When Rb2Li2RhO4 (C2/m) is calculated with r2SCAN, the average partial charge on rubidium by Bader partitioning is 0.82 e, the average partial charge on lithium by Bader partitioning is 0.87 e, the average partial charge on rhodium by Bader partitioning is 1.48 e and the average partial charge on oxygen by Bader partitioning is -1.22 e.
When MgCdZnSe3 (R3m) (on the lattice of MgCdZnS3) is calculated with HSE06, the minimum optical phonon frequency ω_min at the Γ point (imaginary modes negative) is 17.06 cm⁻¹.
When AgCuAl2Te4 (No. 82) is calculated with r2SCAN+rVV10 with HSE06 band edges (remark: only lower bounds), the Fermi-level limit for hole doping measured upward from the top of the valence band is -0.20 eV and the depth of the n-type pinning level below EC is 1.29 eV.
We ran r2SCAN+rVV10 on Sr3La2YTe6 (No. 12) and found that its ρλ along the worst axis is 35.9 ×10⁻¹⁶ Ω m².
When Sr3Ga2Al (P21/c) is calculated with r2SCAN, the gallium 4s occupation number per atom is 1.4, the mean energy of the filled gallium 4s states measured from the Fermi level is -5.84 eV, the gallium 4p occupation number per atom is 2.9, the mean energy of the filled gallium 4p states measured from the Fermi level is -1.71 eV, the aluminum 3p occupation number per atom is 2.6 and the mean energy of the filled aluminum 3p states measured from the Fermi level is -2.11 eV.
We ran PBEsol on LaLu5N6 (C2/m) and found that its formation enthalpy is -1.77 eV/atom.
We ran r2SCAN on Pr5C2Cl9 (P-1) and found that its minimum C–C interatomic distance is 1.44 Å, its dNN(Pr–C) is 2.33 Å and its dNN(Pr–Cl) is 2.84 Å.
We ran r2SCAN on Nb4VRh5 (No. 123) (+1.5% biaxial strain in the (001) plane, other dimensions held) and found that its average distance from each atom to its closest neighbor is 2.746 Å, its shortest center-to-vertex distance in the V coordination polyhedron is 2.609 Å and its maximum first-shell V–neighbour separation r_max is 2.873 Å.
When FrRb(O2)2 (No. 12) is calculated with HSE06, the computed min. direct gap is 2.28 eV and the computed E_gap with SO coupling is 2.07 eV.
We ran r2SCAN + spin-orbit coupling on Ba2PtO3 (No. 71) (remark: The undoped crystal's own electrons and holes change the coefficient by 10 μV/K or more up to 10¹⁸ per cm³ at 300 K, up to 10²⁰ at 600 K and up to 10²⁰ at 900 K, and the second set's often at heavier doping and lower temperature too. Those values, of which some even have their sign reversed, hang on the gap, and on giving electrons and holes the same relaxation time. r2SCAN usually makes a gap too narrow. HSE06 gives these bands a gap of 1.71 eV) and found that its Seebeck coefficient along c at zero doping and T = 300 K is -716 μV K⁻¹, its Seebeck coefficient along c at zero doping and T = 600 K is -414 μV K⁻¹ and its Seebeck coefficient along c at zero doping and T = 900 K is -295 μV K⁻¹.
When Er2YbS4 (No. 62) is calculated with r2SCAN, the stiffness matrix element C44 is 23.8 GPa, the stiffness matrix element C55 is 39.3 GPa and the stiffness matrix element C66 is 51.4 GPa.
We ran r2SCAN on the niobium-magnesium pair (Nb_Zr–Mg_Zr) in m-ZrO2 and found that its metastable (0/−1) acceptor level above the valence band is 0.20 eV.
When C9H10HoNO9 (P-1) is calculated with r2SCAN+rVV10, the dNN(H–O) is 0.97 Å, the dNN(N–H) is 1.03 Å, the dNN(H–C) is 1.08 Å, the dNN(C–O) is 1.24 Å, the dNN(N–C) is 1.36 Å and the minimum C–C interatomic distance is 1.37 Å.
When Fr2BiCuCl6 (Fm-3m) is calculated with r2SCAN+rVV10, the bismuth 6s occupation number per atom is 2.0, the occupied Bi 6s band center relative to the valence band maximum is -10.79 eV, the bismuth 6p occupation number per atom is 1.9, the copper 3d occupation number per atom is 9.8, the occupied Cu 3d band center relative to the valence band maximum is -0.99 eV and the chlorine 3p occupation number per atom is 5.6.
We ran r2SCAN+rVV10 on HgGeSe (No. 156) and found that its lattice parameter a is 3.903 Å, its calculated density is 7.795 g/cc and its average distance from each atom to its closest neighbor is 2.748 Å.
We ran HSE06 on ordered Sn0.125Si0.875C (No. 216) and found that its computed band gap Eg is 2.24 eV.
We ran r2SCAN+rVV10 on BaLa2Te3 (No. 71) and found that its average Bader volume of Ba is 27.9 Å^3, its average Bader volume of La is 25.6 Å^3 and its average Bader volume of Te is 46.1 Å^3.
When LaTa2Ru3 (No. 123) is calculated with r2SCAN, the Fermi-level density of states g(EF) in the presence of SOC is 0.63 per eV per atom and the cohesive energy including spin-orbit coupling is 6.58 eV/atom.
When TaIr3(100) [Pm-3m] on top of B4C(010) [Cm] is calculated with r2SCAN+rVV10, the shortest interatomic distance across the interface is 1.96 Å.
We ran HSE06 on Ca2NiPt4Si3 (No. 115) and found that its computed band gap Eg is 0.00 eV.
We ran r2SCAN on Ba3ErNp2O9 (No. 8) and found that its mean atomic volume is 16.6 Å3/atom.
When Al13Ti3O21 (No. 148) is calculated with r2SCAN (remark: the magnetic order is undecided), the maximum atomic magnetic moment μ_max is 0.11 Bohr magnetons, the spontaneous magnetization is 0.02 T, the absolute spin polarisation at the Fermi level is 33 % and the magnetic energy difference ΔE = E_other − EFM (lowest-energy other order) is 0.5 meV per magnetic atom.
We ran r2SCAN on Pd3Se (No. 63) and found that its stiffness matrix element C44 is 32.2 GPa, its stiffness matrix element C55 is 20.4 GPa and its stiffness matrix element C66 is 66.2 GPa.
When NaBiWO4(SO4) (No. 82) is calculated with r2SCAN, the electron effective mass m* is 1.60 m_e.
We ran r2SCAN+rVV10 on Pm-3n V3Sn(110) on P42/mnm SnO2(110), fit 2 and found that its shortest interatomic distance across the interface is 1.90 Å and its interface dipole potential step ΔV is -1.80 eV.
When Al on Hf's site next to Mg on Hf's site in HfZrO4 (Pc) (an ordered alloy) is calculated with HSE06 (remark: the host may rearrange around Al_Hf–Mg_Hf(-1)), the net spin moment at charge -1 is 0 Bohr magnetons.
When Cd2Te3O8 (C2/c) (temperature: 900, bands: hse06, carriers: holes, doping: 19) is calculated with strained cells' stresses (r2SCAN), the longitudinal modulus used as AMSET input is 61 GPa.
When SrZn2PbTeSe3 (No. 6) is calculated with PET-OMAD-S (machine-learned potential), the minimum optical phonon frequency ω_min at the Γ point (imaginary modes negative) is 40.04 cm⁻¹.
When C4O2SCl4 (No. 15) is calculated with r2SCAN+rVV10, the electron DOS effective mass is 4.7 m_e, the effective density of states at the conduction band edge at 300 K is 2.6e+20 cm⁻³, the energy separation between the two lowest conduction bands is 0.00 eV, the hole mass is 5.6 m_e, the density-of-states mass md* for holes is 6.4 m_e and the valence-band effective DOS at 300 K is 4e+20 cm⁻³.
When C3H8Cl5N2NaO2Os (No. 2) is calculated with r2SCAN+rVV10, the electron DOS effective mass is 11 m_e, the effective density of states at the conduction band edge at 300 K is 9.4e+20 cm⁻³, the ΔE to next CB (same spin) is 0.05 eV, the hole mass is 49 m_e, the density-of-states mass md* for holes is 14 m_e and the valence-band effective DOS at 300 K is 1.3e+21 cm⁻³.
When MgRuSn (No. 43) is calculated with r2SCAN, the electric field gradient (EFG) Vzz at magnesium nuclei is -1.48 ×10²¹ V/m², the Mg quadrupolar asymmetry parameter ηQ is 0.54, the Mg quadrupolar coupling magnitude is 7.12 MHz, the highest nuclear quadrupole resonance frequency of magnesium is 2.03 MHz, the electric field gradient (EFG) Vzz at ruthenium nuclei is -4.76 ×10²¹ V/m² and the Ru quadrupolar asymmetry parameter ηQ is 0.88.
We ran r2SCAN+rVV10 on Ba4TeSeS2 (P2/m) (at 300 K) and found that its median mean free path of heat carriers is 37 nm, its median group velocity vg of the heat carriers is 1.8 km s⁻¹ and its median phonon scattering time for heat-carrying modes is 20 ps.